Computed values

* PaCuPO (P4/nmm, no. 129): DFT (r2SCAN) volumetric mass density 9.58 g/cm3, ΔE vs. competing phases -48 meV atom⁻¹, E_coh 6.07 eV per atom, electronic DOS g(E_F) 0.48 per eV per atom
* RaBaReO4 (I4mm, no. 107): DFT (r2SCAN) magnetic moment 0.00 μB/atom